Computed values

At the LDA level, Ca2Cd2SiGe (Imma) shows a unit cell volume of 531.7 Å³ and a number of formula units Z of 4.